strontium nickel silicide (SrNiSi2) (No. 166); MS1; atomic volume 19.1 Å^3/atom
scandium antimonide (Sc2Sb) (No. 129); r²SCAN; CIE L* 66; redness (a*) 9; yellowness (b*) -2; metric chroma C*_ab 9
sodium thallium tin chloride (Na2TlSn2Cl7) (No. 44); r²SCAN+rVV10; convex hull distance ΔE_hull 67 meV/atom; E_coh 3.20 eV atom⁻¹; theoretical density 3.47 g/cc; E_form (SOC) -1.454 eV atom⁻¹
hexagonal CdS(10-10) deposited on monoclinic TaON(11-1); r²SCAN+rVV10; work of separation (WoS) 0.82 J m⁻²; smallest cross-interface atomic separation 2.32 Å; interfacial dipole energy 0.25 eV
beta-silicon nitride; the study of doping limits (r²SCAN, against HSE06's band edges); n-type dopability limit below the conduction-band minimum (CBM) 0.48 eV; p-type doping limit relative to the valence band maximum -0.98 eV
Sb1 Sn4 Te7 (No. 164); r²SCAN+rVV10; absorptive part ε_2 of the interband dielectric function averaged from 800 to 2500 nm 18
La3InSe2 (Immm); r²SCAN+rVV10; optical reflectivity R at 450 nm 30 %; optical reflectivity R at 550 nm 35 %; optical reflectivity R at 633 nm 42 %; optical reflectivity R at 650 nm 43 %
Ge1 In2 Te1 (No. 122); HSE06 + spin-orbit coupling; equilibrium electron-hole pair density of the undoped crystal at 300 K 7.5e+14 per cm³; equilibrium electron-hole pair density of the undoped crystal at 600 K 1e+17 per cm³; equilibrium electron-hole pair density of the undoped crystal at 900 K 7.2e+17 per cm³
Al2 Ge1 H2 O6 (No. 15); r²SCAN; α_e 1.71; electron polaron binding energy 163 meV; electron effective mass including polaronic renormalisation 0.62 m₀; ⟨ħω_LO⟩ 93 meV
potassium lanthanum titanium oxide (K2La2Ti3O10) (No. 139); HSE; computed band-gap energy 3.58 eV; vs experimental value: band gap 3.58 eV (powder)
calcium monocarbide (No. 12); r²SCAN+rVV10; mean net atomic charge of C from Bader analysis -1.01 e
Co8Ni23In (P4/mmm); r²SCAN; atomic volume 10.9 Å^3/atom
WN2 (Fd-3m), +3.6% biaxial strain in the (001) plane; r²SCAN; wavenumber of the lowest-lying optical phonon at the Brillouin zone centre (negative if imaginary) 107.8 cm-1; isotropic average of the lattice thermal conductivity tensor at 300 K 8.465 W/m-K; κ_ph(300 K) perpendicular to the c axis 9.069 W/m-K; κ_L,c(300 K) 7.257 W/m-K; direction-averaged lattice contribution to the thermal conductivity at 300 K with every element isotopically pure 8.487 W/m-K
Ge1 O4 Ti1 (No. 119); HSE; lattice constant a 3.692 Å; cell length c 9.614 Å; theoretical density 4.675 g/cc; mean nearest-neighbor separation 1.892 Å; minimum first-shell coordination distance d_min of Ge 1.885 Å; distance from Ge to its farthest first-shell neighbor 1.890 Å
barium silver bismuth oxide (Ba3AgBiO6) (No. 167); r²SCAN; compression modulus 87 GPa
cubic MgSc2S4(100)/tetragonal TeO2(100) stack; r²SCAN+rVV10 with HSE06 band edges; VBO (MgSc2S4 − TeO2) 0.48 eV; CBO (MgSc2S4 − TeO2) -1.03 eV